SrFeB (P4/nmm) by PBEsol+DMFT -> Sommerfeld coefficient γ 17.760 mJ/(mol K²)
AlB2-type VB2 (P6/mmm), (10-11) surface, 11.7 Å film by PBEsol+DMFT -> Sommerfeld coefficient γ 2.400 mJ/(mol K²)
CsTl4Sb2 (Cmmm) by r2SCAN+rVV10 -> energy above hull (E_hull) 29 meV per atom, cohesive energy per atom 2.43 eV/atom, DOS at the Fermi level 0.31 per eV per atom, Sommerfeld constant without mass enhancement 5.11 mJ/(mol K²), ρ 8.13 g/cc, energy of formation including the spin-orbit interaction -0.159 eV/atom
HfPtSi (Pnma) by GGA-PBEsol -> lowest zone-centre optic mode frequency (negative when imaginary) 77.19 cm^-1, average linear CTE at 300 K 7.605 ppm/°C, mean Gruneisen parameter ⟨γ⟩ (300 K) 2.001, constant-pressure heat capacity at 300 K 68.94 J/(mol K), 298.15 K entropy 94.14 J/(mol K)
ordered ScMg2.5Zn0.5 (Amm2) by r²SCAN -> energy above hull (E_hull) 54 meV per atom, cohesive energy per atom 2.32 eV/atom, DOS at the Fermi level 0.73 per eV per atom, Sommerfeld constant without mass enhancement 6.88 mJ/(mol K²), ρ 2.69 g/cc
ReNbS4 (R3m) by PBEsol+DMFT -> Sommerfeld coefficient γ 12.264 mJ/(mol K²)
Y3NiGa2Al3 (P-62m) by r²SCAN -> energy above hull (E_hull) 0.0 meV per atom, cohesive energy per atom 4.46 eV/atom, DOS at the Fermi level 0.27 per eV per atom, Sommerfeld constant without mass enhancement 5.67 mJ/(mol K²), ρ 5.18 g/cc
CaAlSiH (P3m1) by r²SCAN -> vibrational entropy S_vib at T = 50 K 5.2 J/(mol K), vibrational entropy S_vib at T = 100 K 22.4 J/(mol K), vibrational entropy S_vib at T = 200 K 56.4 J/(mol K), vibrational entropy S_vib at T = 298 K 82.8 J/(mol K), vibrational entropy S_vib at T = 600 K 139.6 J/(mol K), vibrational entropy S_vib at T = 1000 K 186.8 J/(mol K)
MgCu4Sn-type MgLuNi4 by PBEsol+DMFT -> Sommerfeld coefficient γ 14.184 mJ/(mol K²)
SiAsTe3 (R-3) by r2SCAN+rVV10 -> vibrational entropy S_vib at T = 50 K 38.0 J/(mol K), vibrational entropy S_vib at T = 100 K 90.0 J/(mol K), vibrational entropy S_vib at T = 200 K 160.5 J/(mol K), vibrational entropy S_vib at T = 298 K 206.0 J/(mol K), vibrational entropy S_vib at T = 600 K 290.0 J/(mol K), vibrational entropy S_vib at T = 1000 K 353.5 J/(mol K)
Ti5Mn4 (I4/mmm), double counting: fixed, bands: pbesol, kelvin: 600 by PBEsol+DMFT at 600 K with a fixed double counting -> magnetic-ion share of the DMFT DOS at the gap edge where that share is smaller (0 if gapless or if a wide band sets the gap) 0.00 %, electronic heat capacity coefficient by DMFT 30.6 mJ/(mol K²)
InAlN2 (Pna21) by r2SCAN, harmonic, at constant volume -> constant-volume heat capacity at 298 K (r2SCAN, harmonic approximation) 68.8 J/(mol K)
Cs6InAs3 (P2_1/m) by r2SCAN+rVV10 -> heat capacity Cv at 50 K 172 J/(mol K), heat capacity Cv at 100 K 222 J/(mol K), heat capacity Cv at 200 K 241 J/(mol K), heat capacity Cv at 298 K 246 J/(mol K), heat capacity Cv at 600 K 249 J/(mol K), heat capacity Cv at 1000 K 249 J/(mol K)
Tl3BSe3 (P2_1/m) by r2SCAN+rVV10 -> vibrational entropy S_vib at T = 50 K 100.8 J/(mol K), vibrational entropy S_vib at T = 100 K 184.8 J/(mol K), vibrational entropy S_vib at T = 200 K 283.5 J/(mol K), vibrational entropy S_vib at T = 298 K 345.8 J/(mol K), vibrational entropy S_vib at T = 600 K 462.0 J/(mol K), vibrational entropy S_vib at T = 1000 K 549.5 J/(mol K)
amorphous La57Hf43 oxide by r2SCAN+rVV10 (remark: a learned potential made the glass) -> S_vib(300 K) 2.87 k_B per atom, zero point energy EZP 56.7 meV per atom
Ba2Ni2As2N (P-1) by PBEsol+DMFT -> Sommerfeld coefficient γ 11.662 mJ/(mol K²)
Y2Pt9In (P4/mmm) by r²SCAN -> energy above hull (E_hull) 4 meV per atom, cohesive energy per atom 6.00 eV/atom, DOS at the Fermi level 0.73 per eV per atom, Sommerfeld constant without mass enhancement 20.8 mJ/(mol K²), ρ 16.82 g/cc, energy of formation including the spin-orbit interaction -0.805 eV/atom
Nb8C2N (C2/m) by r²SCAN -> energy above hull (E_hull) 83 meV per atom, cohesive energy per atom 7.02 eV/atom, DOS at the Fermi level 0.50 per eV per atom, Sommerfeld constant without mass enhancement 13.1 mJ/(mol K²), ρ 7.89 g/cc
Ca2PtGa2 (C2/m) by r²SCAN -> energy above hull (E_hull) 39 meV per atom, cohesive energy per atom 3.90 eV/atom, DOS at the Fermi level 0.52 per eV per atom, Sommerfeld constant without mass enhancement 6.10 mJ/(mol K²), ρ 6.09 g/cc, energy of formation including the spin-orbit interaction -0.787 eV/atom
Co8N (Fm-3m), (1 1 1) surface plane, slab thickness = 16.4 Å by PBEsol+DMFT -> Sommerfeld coefficient γ 172.89 mJ/(mol K²)
BaGaSn2 (P2_1/m) by r²SCAN -> energy above hull (E_hull) 37 meV per atom, cohesive energy per atom 3.36 eV/atom, DOS at the Fermi level 0.25 per eV per atom, Sommerfeld constant without mass enhancement 2.36 mJ/(mol K²), ρ 6.06 g/cc, energy of formation including the spin-orbit interaction -0.514 eV/atom
alpha-CuNb2O6 by r²SCAN -> heat capacity Cv at 50 K 20.7 J/(mol K), heat capacity Cv at 100 K 65.7 J/(mol K), heat capacity Cv at 200 K 133.2 J/(mol K), heat capacity Cv at 298 K 169.2 J/(mol K), heat capacity Cv at 600 K 207.0 J/(mol K), heat capacity Cv at 1000 K 217.8 J/(mol K)
Ti4RhC2S (P-6m2) by r²SCAN -> energy above hull (E_hull) 84 meV per atom, cohesive energy per atom 6.38 eV/atom, DOS at the Fermi level 0.27 per eV per atom, Sommerfeld constant without mass enhancement 5.12 mJ/(mol K²), ρ 5.79 g/cc
NbW (P4/nmm) by r²SCAN -> lowest zone-centre optic mode frequency (negative when imaginary) 132.2 cm^-1, average linear CTE at 300 K 5.472 ppm/°C, mean Gruneisen parameter ⟨γ⟩ (300 K) 1.666, constant-pressure heat capacity at 300 K 48.16 J/(mol K), 298.15 K entropy 63.32 J/(mol K)